## VNi9Sb2 (P4/mmm)
DFT (r2SCAN) results
energy above hull: 41 meV/atom
cohesive energy: 4.42 eV/atom
states at Fermi level: 0.59 per eV per atom
unenhanced Sommerfeld coefficient: 16.6 mJ/(mol K²)
density: 9.46 g/cm³
formation energy with spin-orbit coupling: -0.117 eV/atom

## CrMn6Al5 (Cmmm, #65)
DFT (r2SCAN) results
energy above hull: 17 meV/atom
cohesive energy: 3.66 eV/atom
states at Fermi level: 0.49 per eV per atom
unenhanced Sommerfeld coefficient: 13.9 mJ/(mol K²)
density: 5.23 g/cm³

## KCaCu2Cl6 (P-1, #2)
r2SCAN+U+rVV10 results
energy above hull: 94 meV/atom
states at Fermi level: 0.78 per eV per atom
unenhanced Sommerfeld coefficient: 18.3 mJ/(mol K²)
density: 2.54 g/cm³

## FeRu4Ga3 (I4/mmm, #139)
DFT (r2SCAN) results
energy above hull: 0.0 meV/atom
cohesive energy: 5.08 eV/atom
states at Fermi level: 0.70 per eV per atom
unenhanced Sommerfeld coefficient: 13.20 mJ/(mol K²)
density: 10.44 g/cm³

## Ca2Ag6Ga3 (P-62m, #189)
DFT (r2SCAN) results
energy above hull: 77 meV/atom
cohesive energy: 2.93 eV/atom
states at Fermi level: 0.40 per eV per atom
unenhanced Sommerfeld coefficient: 10.4 mJ/(mol K²)
density: 6.85 g/cm³

## Ag4Au4Bi (I4/mmm, #139)
DFT (r2SCAN) results
energy above hull: 78 meV/atom
cohesive energy: 3.04 eV/atom
states at Fermi level: 0.31 per eV per atom
unenhanced Sommerfeld coefficient: 6.48 mJ/(mol K²)
density: 14.06 g/cm³
formation energy with spin-orbit coupling: 0.028 eV/atom

## La4IrTeS2 (P2/m, #10)
r2SCAN+rVV10 results
energy above hull: 86 meV/atom
cohesive energy: 5.95 eV/atom
states at Fermi level: 0.63 per eV per atom
unenhanced Sommerfeld coefficient: 11.92 mJ/(mol K²)
density: 6.94 g/cm³
formation energy with spin-orbit coupling: -1.793 eV/atom

## Y3Rh9In3Si2 (P-62m)
DFT (r2SCAN) results
energy above hull: 0.0 meV/atom
cohesive energy: 5.45 eV/atom
states at Fermi level: 0.45 per eV per atom
unenhanced Sommerfeld coefficient: 17.9 mJ/(mol K²)
density: 9.21 g/cm³